Computed values

## PdBi2 in I4/mmm
PBEsol results
superconducting coherence length in the clean limit: 231 nm
product λ⟨ω²⟩ of EPC constant and mean square phonon frequency: 48 meV²
superconducting gap variation over the Fermi surface: 42 %
intrinsic London penetration depth: 41 nm
ω_log: 5.9 meV

## LuCuSi in P63/mmc
PBEsol, harmonic results
PBEsol frequency of the lowest zone-center optical mode (imaginary given as negative): -77 cm-1
highest Γ-point phonon frequency without LO-TO splitting (PBEsol): 355 cm-1
lowest cell-doubling zone-boundary phonon frequency from PBEsol (imaginary frequencies given as negative): 19 cm-1
largest imaginary phonon frequency from PBEsol (shown as negative, 0 if none): -77 cm-1
upper edge of the PBEsol phonon spectrum: 370 cm-1